Q: What does r2SCAN give for Fe2NiRh5 (I4/mmm)?
A: The energy above hull is 42 meV/atom, the cohesive energy is 5.23 eV/atom, the states at Fermi level is 0.97 per eV per atom, the unenhanced Sommerfeld coefficient is 18.24 mJ/(mol K²) and the density is 10.79 g/cm³.